Formula; Space group; Method; Result
vacancy-ordered double perovskite Cs2PbCl6; -; hybrid DFT (HSE06); "unit-cell volume 1234 Å³; number of atoms in the cell 36"
PbHfO3; No. 161; PET-OMAD-S+D3(BJ) (machine-learned potential); volume of the conventional unit cell (hexagonal axes, Z = 6) 407.6 Å³
SiSn; No. 187; PET-OMAD-S (machine-learned potential); "unit cell volume 107.4 Å³; number of formula units Z 2; volume per atom 26.84 Å³"
PbSb2O6-type CaSb2O6; No. 162; DFT (PBEsol); unit cell volume (9 atoms) 120.9 Å³
CsK2BiF6; No. 146; r2SCAN+D3(BJ)-ATM; "volume of the unit cell (hexagonal axes) 627.5 Å³; number of atoms in the cell 30; volume per atom 20.92 Å³"
Al2GaNP2; No. 156; DFT (PBEsol); "volume of the unit cell (Z = 1) 103.1 Å³; volume per atom 17.18 Å³"
BaSrTa2O6; No. 123; mBEEF; "volume of the conventional unit cell (10 atoms) 133.8 Å³; volume per atom 13.38 Å³"
GeWO5; No. 107; DFT (PBE); "cell volume 231.7 Å³; number of formula units Z 2"
2H-AlP; -; DFT (PBEsol); volume of the conventional unit cell (4 atoms) 83.05 Å³
Pb3SnSe2Te2; No. 160; PET-MAD-S 1.6 (machine-learned potential); conventional cell volume (hexagonal axes, Z = 3) 764.2 Å³
CaMg2Bi2; No. 164; DFT (r2SCAN); "volume of the unit cell 151.5 Å³; number of atoms in the cell 5; volume per atom 30.30 Å³"
NH4SnCl3; No. 62; r2SCAN+rVV10; unit-cell volume (36 atoms) 574.9 Å³
Cu6Be7; R-3m; DFT (r2SCAN); conventional cell volume (hexagonal axes, Z = 3) 365.4 Å³
NbRhNi; P63/mmc; hybrid DFT (HSE06); unit-cell volume (6 atoms) 82.10 Å³
MnNiAsBr; No. 156; DFT (PBEsol); "conventional cell volume 67.82 Å³; number of formula units Z 1; volume per atom 16.96 Å³"
Cu2SnTe3; No. 44; hybrid DFT (HSE06); "unit cell volume 348.0 Å³; number of formula units Z 2"
Hf2Ga; No. 140; r2SCAN+rVV10; "cell volume V 232.4 Å³; number of atoms in the cell 12; volume per atom 19.37 Å³"
PbSnSSe; No. 11; DFT (PBEsol); "unit cell volume (8 atoms) 207.5 Å³; volume per atom 25.93 Å³"
Sn2WMoS8; No. 25; DFT (LDA); "volume of the unit cell 229.5 Å³; number of formula units Z 1; volume per atom 19.12 Å³"
Fr2NaGaF6; No. 225; optB88-vdW; cell volume (40 atoms) 689.2 Å³
Cu3TiO4; No. 58; DFT (r2SCAN); "volume of the unit cell 187.0 Å³; number of atoms in the cell 16; volume per atom 11.69 Å³"
HfWCN; No. 156; DFT (r2SCAN); "volume of the unit cell 44.73 Å³; number of formula units Z 1"
Mo2ReGaGe5; No. 107; DFT (r2SCAN); volume of the unit cell (Z = 2) 267.1 Å³
PrRe4Si2; Cmmm; DFT (PBE); unit cell volume (14 atoms) 242.3 Å³
BaAsO3; Fm-3m; DFT (PBEsol); "conventional cell volume (Z = 8) 517.1 Å³; volume per atom 12.93 Å³"
TlMgInCl6; No. 149; r2SCAN+SOC; "unit cell volume (9 atoms) 262.9 Å³; volume per atom 29.21 Å³"
Sc5Sn3; P63/mcm; DFT (LDA); conventional cell volume (Z = 2) 350.9 Å³
Hf4AuC2N; No. 166; DFT (r2SCAN); conventional cell volume (hexagonal axes, 24 atoms) 340.8 Å³
HfWSiPd; No. 47; DFT (r2SCAN); "unit cell volume (Z = 1) 63.28 Å³; volume per atom 15.82 Å³"
V7O13; No. 1; r2SCAN+U; "conventional cell volume 403.2 Å³; number of atoms in the cell 40; volume per atom 10.08 Å³"
CaPbTeO6; P312; DFT (r2SCAN); "cell volume (9 atoms) 126.6 Å³; volume per atom 14.07 Å³"
Bi2Zn; No. 139; DFT (PBEsol); "unit cell volume (6 atoms) 153.5 Å³; volume per atom 25.58 Å³"